Calculated properties

[r2SCAN meta-GGA] Zr4O3 (#166): magnetic moment per formula unit = 0.00 μB